We ran r²SCAN on Eu$_{3}$Ba$_{3}$NaSi$_{6}$O$_{20}$ in Ama2, orthorhombic and found that its Pugh's ratio B/G is 2.06, its speed of sound (longitudinal) is 5.69 km s⁻¹, its transverse wave speed c$_{T}$ is 3.09 km s⁻¹, its Debye velocity is 3.44 km s⁻¹, its Debye temperature is 416 K and its minimum lattice thermal conductivity is 1.1 W m-1 K-1.
When V7Mn5C4 in P4/mmm is calculated with GGA-PBEsol, the largest atomic magnetic moment is 0.73 μ_B, the net magnetization is 0.16 T and the unsigned degree of spin polarisation at E$_{F}$ is 46 %.